First-principles data

compound & symmetry & case & method & remark & result \\
\hline
Ta5Sb4 & I4/m & (110) surface plane, outermost layer Sb, subsurface Ta & r²SCAN & - & mean in-plane tensile surface stress 0.0 N/m \\
a-Ge29Sb17Te24Se30 (at.%) & - & - & r2SCAN with HSE06's shift & a learned potential made the glass & refractive index at 1550 nm 4.149 \\
I4/mcm Mo2B(001) on P6/mmm LaCu2(10-11) & - & - & r2SCAN+rVV10 & - & work of separation 3.17 J m⁻²; shortest nearest-neighbor distance across the interface 2.49 angstrom; contact potential difference Φ(film) − Φ(substrate) 1.76 eV \\
InGeS3 & C2/m & ε_biax = -2% in the (001) plane & r2SCAN+D3(BJ) & - & ΔE vs. the undeformed cell 4.439 meV per atom; average of the two in-plane principal stresses (tension taken as positive) -1.561 GPa \\
La2Pt4Ga5 & Fmmm & - & r²SCAN & - & spectral reflectance R(λ) at 450 nm 44 %; spectral reflectance R(λ) at 550 nm 51 %; spectral reflectance R(λ) at 633 nm 49 %; spectral reflectance R(λ) at 650 nm 48 % \\
YCo3O6 & C2/m & Co on Y's site & r2SCAN with HSE06 band edges & further charges may be stable & charge-state transition level (−/2−) referenced to the VBM 3.72 eV; charge-state transition level (−/2−) under the CBM 0.45 eV \\
BaMn2Bi2 & I4/mmm & (101) surface plane, outermost layer half a layer of Ba, subsurface Mn & r2SCAN+rVV10 & - & surface energy γ 0.79 J m⁻² \\
Ga3AlN2Sb2 & Pm & - & r²SCAN & - & avg. NN distance at the Sb site (4 neighbors) 2.847 angstrom \\
InGaBr4 & P2/c & - & r2SCAN+rVV10 & - & computed direct gap Eg^dir 3.04 eV \\
ScLaPt2Al2 & P-3m1 & - & rev-vdW-DF2 & - & density of states within about 0.2 eV of the Fermi energy 0.722 states/eV per atom \\
YZn3Si & I4mm & - & r²SCAN & - & intraband plasma frequency Ωp 4.2 eV; rms Fermi velocity 0.80 ×10⁶ m/s; logarithmic average phonon frequency ω_log 16 meV; Allen–Dynes root-mean-square phonon frequency ω2 21 meV; λ⟨(ħω)²⟩ 86 meV²; median phonon energy weighted by α²F(ω)/ω 15 meV \\
In2BNP2 & Cm & - & HSE06 & - & minimum optical phonon frequency ω_min at the Γ point (imaginary modes negative) 81.95 cm^-1 \\